## Mg<sub>2</sub>PN<sub>3</sub> in Cmc2<sub>1</sub>, #36
r²SCAN results
W<sub>adh</sub> with Ag(001) (DFT, r²SCAN): 0.67 J/m^2